## Ti3Ni4As4 (I-42m, No. 121), Ge_As (site 2 of 2), 1-in-12 replacement
hybrid DFT (HSE06) results
remark: doubtful: it includes the strain energy of another functional's geometry
ΔE_sub: 1.29 eV